We ran r²SCAN on the Nb-Mo-Al compound Nb3Mo3Al2 (R32) and found that its conventional cell volume (hexagonal axes) is 389.3 Å³ and its number of formula units Z is 3.

We ran PBE on barium manganese fluoride (Ba2MnF6) (Fm-3m) and found that its conventional cell volume (Z = 4) is 578.9 Å³.

When Ti4Mo3Rh (Pmmm) is calculated with PBEsol, the conventional cell volume is 120.1 Å³ and the number of formula units Z is 1.

When potassium platinum phosphide (K2Pt8P) (Amm2) is calculated with r²SCAN, the conventional cell volume is 406.6 Å³ and the number of formula units Z is 2.

When lithium cerium copper telluride (LiCeCuTe4) (P4/nmm) is calculated with r2SCAN+rVV10, the conventional cell volume (Z = 2) is 376.2 Å³.

We ran r²SCAN on YAsSe (Pnma) and found that its conventional cell volume is 269.5 Å³ and its number of formula units Z is 4.

We ran r²SCAN on copper palladium oxide (CuPdO2) (Pmmm) and found that its conventional cell volume is 46.68 Å³ and its number of atoms in the cell is 4.

When the Al-Sc-Cd compound Al2ScCd (I4/mmm) is calculated with r2SCAN-L, the conventional cell volume (Z = 4) is 297.2 Å³.